Calculated properties

Hf3Ir3Co3AlIn2 (Imm2) by r²SCAN → total magnetic moment per atom 0.25 Bohr magnetons per atom
Pr5Bi4Te (R-3m) by rev-vdW-DF2 (remark: 4f moments left out) → total magnetic moment per atom 0.00 Bohr magnetons per atom
NpAm4O10 (I4/mmm) by r²SCAN → total magnetic moment per atom 1.53 Bohr magnetons per atom
TlSbO2 (C2/c) by r²SCAN → total magnetic moment per atom 0.00 Bohr magnetons per atom
MnFePtGa (F-43m), on the lattice of MnFeNiGa by PBEsol+SOC → total magnetic moment per atom 1.01 Bohr magnetons per atom
Sr2NiIrO6 (P1) by r2SCAN+U → total magnetic moment per atom 0.00 Bohr magnetons per atom
Cu4Mo5O17 (P-1) by r²SCAN → total magnetic moment per atom 0.00 Bohr magnetons per atom
Tl2FeF5 (P4/mmm) by r²SCAN → total magnetic moment per atom 0.00 Bohr magnetons per atom
ScHf4Ir3Pt2Sn2Bi2Te (Cm) by r²SCAN → total magnetic moment per atom 0.00 Bohr magnetons per atom
CuPdTe (P4/nmm) by PBEsol → total magnetic moment per atom 0.00 Bohr magnetons per atom
B20 CoGe (P2_13) by r²SCAN (remark: the magnetic order is undecided) → total magnetic moment per atom 0.00 Bohr magnetons per atom
ScPd4Zn5 (P4/mmm) by r²SCAN → total magnetic moment per atom 0.00 Bohr magnetons per atom
Hf3MoMn8 (P1) by r²SCAN → total magnetic moment per atom 0.04 Bohr magnetons per atom
Nb15TcC16 (I4mm) by r²SCAN → total magnetic moment per atom 0.00 Bohr magnetons per atom
Mg2CrGa3 (Cmcm) by r²SCAN → total magnetic moment per atom 0.00 Bohr magnetons per atom
FeGaAl (Pmmm) by r²SCAN → total magnetic moment per atom 0.47 Bohr magnetons per atom
hcp Eu by r²SCAN → total magnetic moment per atom 0.00 Bohr magnetons per atom
RbAm(CO3)2 (C2/c) by r²SCAN → total magnetic moment per atom 0.60 Bohr magnetons per atom
Sr5Ca3Co6Fe2O24 (P1) by r2SCAN+U → total magnetic moment per atom 0.65 Bohr magnetons per atom
Sc8RuGa2 (C2/m) by r²SCAN → total magnetic moment per atom 0.27 Bohr magnetons per atom
double perovskite Sr2CoTeO6 by r2SCAN+U → total magnetic moment per atom 0.00 Bohr magnetons per atom
Sr2EuPtO6 (P2_1/c) by r²SCAN → total magnetic moment per atom 0.50 Bohr magnetons per atom
Rb2Zr4O3N3 (P3m1) by r²SCAN → total magnetic moment per atom 0.00 Bohr magnetons per atom
In2SbP (I-42d) by HSE06 → total magnetic moment per atom 0.00 Bohr magnetons per atom